Q: What does r²SCAN give for rhombohedral AlCu$_3$ (R$\bar{3}$m)?
A: The E_above_hull is 91 meV per atom, the crystal binding energy relative to isolated atoms is 3.93 eV per atom, the DOS(E$_F$) is 0.27 per eV per atom, the unenhanced Sommerfeld coefficient γ is 2.56 mJ/(mol K²) and the mass per unit volume is 7.40 g/cm^3.

Q: What does r²SCAN give for Pt3Zn10 (Cm)?
A: The E_above_hull is 8 meV per atom, the crystal binding energy relative to isolated atoms is 2.85 eV per atom, the DOS(E$_F$) is 0.23 per eV per atom, the unenhanced Sommerfeld coefficient γ is 7.2 mJ/(mol K²), the mass per unit volume is 11.05 g/cm^3 and the ΔE$_f$ with SOC is -0.393 eV per atom.

Q: What does r²SCAN give for hexagonal Ga$_2$Au$_2$Sb (P6$_3$/mmc)?
A: The E_above_hull is 56 meV per atom, the crystal binding energy relative to isolated atoms is 3.15 eV per atom, the DOS(E$_F$) is 0.34 per eV per atom, the unenhanced Sommerfeld coefficient γ is 3.95 mJ/(mol K²), the mass per unit volume is 10.38 g/cm^3 and the ΔE$_f$ with SOC is -0.151 eV per atom.

Q: What does r²SCAN give for Ba3Sn11 (Immm)?
A: The E_above_hull is 113 meV per atom, the crystal binding energy relative to isolated atoms is 3.33 eV per atom, the DOS(E$_F$) is 0.50 per eV per atom, the unenhanced Sommerfeld coefficient γ is 16.5 mJ/(mol K²), the mass per unit volume is 6.34 g/cm^3 and the ΔE$_f$ with SOC is -0.334 eV per atom.

Task: estimate the r²SCAN result for rhombohedral Mg$_{17}$YLa (R3m).
Answer: E_above_hull 9 meV per atom, crystal binding energy relative to isolated atoms 2.01 eV per atom, DOS(E$_F$) 0.40 per eV per atom, unenhanced Sommerfeld coefficient γ 17.9 mJ/(mol K²) and mass per unit volume 2.30 g/cm^3

Q: What does r²SCAN give for CaHfNi4Si4 (P4/mmm)?
A: The E_above_hull is 15 meV per atom, the crystal binding energy relative to isolated atoms is 5.27 eV per atom, the DOS(E$_F$) is 0.51 per eV per atom, the unenhanced Sommerfeld coefficient γ is 12.0 mJ/(mol K²), the mass per unit volume is 6.62 g/cm^3 and the ΔE$_f$ with SOC is -0.698 eV per atom.

Q: What does r²SCAN give for Y3Ga2Si2 (C2/m)?
A: The E_above_hull is 65 meV per atom, the crystal binding energy relative to isolated atoms is 4.69 eV per atom, the DOS(E$_F$) is 0.47 per eV per atom, the unenhanced Sommerfeld coefficient γ is 7.70 mJ/(mol K²) and the mass per unit volume is 5.08 g/cm^3.

Q: What does r²SCAN give for Ba5RhPd (C2/c)?
A: The E_above_hull is 92 meV per atom, the crystal binding energy relative to isolated atoms is 3.05 eV per atom, the DOS(E$_F$) is 0.68 per eV per atom, the unenhanced Sommerfeld coefficient γ is 11.27 mJ/(mol K²) and the mass per unit volume is 4.50 g/cm^3.

Task: estimate the r²SCAN result for tetragonal PdNi$_2$Hf$_2$ (P4/mbm).
Answer: E_above_hull 10 meV per atom, crystal binding energy relative to isolated atoms 5.82 eV per atom, DOS(E$_F$) 0.61 per eV per atom, unenhanced Sommerfeld coefficient γ 7.15 mJ/(mol K²), mass per unit volume 12.44 g/cm^3 and ΔE$_f$ with SOC -0.598 eV per atom

Task: estimate the r²SCAN result for trigonal Sn$_2$Ag$_2$ScLa (P3m1).
Answer: E_above_hull 6 meV per atom, crystal binding energy relative to isolated atoms 3.97 eV per atom, DOS(E$_F$) 0.18 per eV per atom, unenhanced Sommerfeld coefficient γ 2.58 mJ/(mol K²), mass per unit volume 7.30 g/cm^3 and ΔE$_f$ with SOC -0.607 eV per atom

Task: estimate the r²SCAN result for tetragonal Rh$_2$AgF$_{11}$ (I4/mcm).
Answer: E_above_hull 48 meV per atom, crystal binding energy relative to isolated atoms 3.19 eV per atom, DOS(E$_F$) 0.52 per eV per atom, unenhanced Sommerfeld coefficient γ 17.1 mJ/(mol K²) and mass per unit volume 4.31 g/cm^3

Q: What does r²SCAN give for tetragonal GaZr$_5$ (P4/mmm)?
A: The E_above_hull is 115 meV per atom, the crystal binding energy relative to isolated atoms is 5.36 eV per atom, the DOS(E$_F$) is 1.13 per eV per atom, the unenhanced Sommerfeld coefficient γ is 16.02 mJ/(mol K²) and the mass per unit volume is 6.65 g/cm^3.

Q: What does r²SCAN give for BaPt2Al (Pmmn)?
A: The E_above_hull is 17 meV per atom, the crystal binding energy relative to isolated atoms is 5.23 eV per atom, the DOS(E$_F$) is 0.36 per eV per atom, the unenhanced Sommerfeld coefficient γ is 3.44 mJ/(mol K²), the mass per unit volume is 9.68 g/cm^3 and the ΔE$_f$ with SOC is -0.950 eV per atom.

Task: estimate the r²SCAN result for tetragonal Ir$_2$RhNb$_3$ (P4/mmm).
Answer: E_above_hull 21 meV per atom, crystal binding energy relative to isolated atoms 7.04 eV per atom, DOS(E$_F$) 0.78 per eV per atom, unenhanced Sommerfeld coefficient γ 10.98 mJ/(mol K²), mass per unit volume 13.44 g/cm^3 and ΔE$_f$ with SOC -0.541 eV per atom

Task: estimate the r²SCAN result for hexagonal SnZnBa (P6$_3$/mmc).
Answer: E_above_hull 7 meV per atom, crystal binding energy relative to isolated atoms 2.89 eV per atom, DOS(E$_F$) 0.22 per eV per atom, unenhanced Sommerfeld coefficient γ 1.53 mJ/(mol K²), mass per unit volume 5.61 g/cm^3 and ΔE$_f$ with SOC -0.631 eV per atom

Task: estimate the r²SCAN result for tetragonal RuNiBaAs$_2$ (I$\bar{4}$m2).
Answer: E_above_hull 38 meV per atom, crystal binding energy relative to isolated atoms 4.49 eV per atom, DOS(E$_F$) 0.71 per eV per atom, unenhanced Sommerfeld coefficient γ 8.35 mJ/(mol K²) and mass per unit volume 7.17 g/cm^3

Task: estimate the r2SCAN+rVV10 result for rhombohedral La$_8$GeP$_3$Te$_4$ (R$\bar{3}$m).
Answer: E_above_hull 0.0 meV per atom, crystal binding energy relative to isolated atoms 5.47 eV per atom, DOS(E$_F$) 0.42 per eV per atom, unenhanced Sommerfeld coefficient γ 15.8 mJ/(mol K²), mass per unit volume 5.99 g/cm^3 and ΔE$_f$ with SOC -1.811 eV per atom

Q: What does r²SCAN give for Pt5In3 (Cmmm)?
A: The E_above_hull is 52 meV per atom, the crystal binding energy relative to isolated atoms is 4.96 eV per atom, the DOS(E$_F$) is 0.31 per eV per atom, the unenhanced Sommerfeld coefficient γ is 5.84 mJ/(mol K²), the mass per unit volume is 16.22 g/cm^3 and the ΔE$_f$ with SOC is -0.464 eV per atom.

Q: What does r²SCAN give for tetragonal Mn$_4$ScAs$_2$ (P4$_2$/mnm)?
A: The E_above_hull is 105 meV per atom, the crystal binding energy relative to isolated atoms is 3.75 eV per atom, the DOS(E$_F$) is 0.48 per eV per atom, the unenhanced Sommerfeld coefficient γ is 7.91 mJ/(mol K²) and the mass per unit volume is 6.37 g/cm^3.

Task: estimate the r²SCAN result for rhombohedral VU$_3$Li$_3$Se$_8$ (R$\bar{3}$m).
Answer: E_above_hull 13 meV per atom, crystal binding energy relative to isolated atoms 4.56 eV per atom, DOS(E$_F$) 0.25 per eV per atom, unenhanced Sommerfeld coefficient γ 8.8 mJ/(mol K²), mass per unit volume 6.42 g/cm^3 and ΔE$_f$ with SOC -1.484 eV per atom

Q: What does r²SCAN give for tetragonal Sn$_2$GaTa$_5$ (I4/mcm)?
A: The E_above_hull is 21 meV per atom, the crystal binding energy relative to isolated atoms is 6.28 eV per atom, the DOS(E$_F$) is 0.56 per eV per atom, the unenhanced Sommerfeld coefficient γ is 10.56 mJ/(mol K²), the mass per unit volume is 13.9 g/cm^3 and the ΔE$_f$ with SOC is -0.159 eV per atom.

Q: What does r²SCAN give for tetragonal SnMgBa (P4/nmm)?
A: The E_above_hull is 0.0 meV per atom, the crystal binding energy relative to isolated atoms is 3.03 eV per atom, the DOS(E$_F$) is 0.09 per eV per atom, the unenhanced Sommerfeld coefficient γ is 0.60 mJ/(mol K²), the mass per unit volume is 4.67 g/cm^3 and the ΔE$_f$ with SOC is -0.701 eV per atom.

Q: What does r²SCAN give for NiPtZnIn (F-43m)?
A: The E_above_hull is 125 meV per atom, the crystal binding energy relative to isolated atoms is 3.88 eV per atom, the DOS(E$_F$) is 0.46 per eV per atom, the unenhanced Sommerfeld coefficient γ is 4.36 mJ/(mol K²), the mass per unit volume is 12.13 g/cm^3 and the ΔE$_f$ with SOC is -0.314 eV per atom.

Q: What does r²SCAN give for Y6In3O2 (I4/mmm)?
A: The E_above_hull is 88 meV per atom, the crystal binding energy relative to isolated atoms is 4.91 eV per atom, the DOS(E$_F$) is 0.41 per eV per atom, the unenhanced Sommerfeld coefficient γ is 10.7 mJ/(mol K²) and the mass per unit volume is 5.58 g/cm^3.